DFT results

r2SCAN+U run on KFePdF₆ (P312) finished: magnetic polarization J = 0.24 T
r2SCAN+rVV10 run on Cs₃CuCl₅ (Ibam) finished: magnetic polarization J = 0.039 T
r2SCAN+rVV10 run on Rb₃Pu₃SnTe₈ (R3̄m) finished: magnetic polarization J = 0.28 T, spin polarization P at the Fermi energy = 83 %
r2SCAN+rVV10 run on C₁₂H₂₄MnN₆O₈ (P1̄) finished: magnetic polarization J = 0.13 T